At the hybrid DFT (HSE06) level, Ga$_{2}$AsP (Pca2$_{1}$, No. 29) (2 + 2 superlattice) shows a mean distance from As to its 4 nearest neighbours of 2.451 Å.